Crystal	Symmetry	Method	Plasma frequency [eV]	Rms Fermi velocity [×10⁵ m/s]	Resistivity times mean free path [×10⁻¹⁶ Ω m²]	Lowest plasma frequency [eV]	Highest plasma frequency [eV]	Resistivity times mean free path along best axis [×10⁻¹⁶ Ω m²]
orthorhombic Sc₅TiRh₆	Cmmm	r2SCAN meta-GGA	4.16	4.58	14.3	3.89	4.47	12.6
hexagonal Y₅Sb₄	P6₃/mcm	r2SCAN+rVV10	2.40	2.82	28.5	2.00	3.04	18.0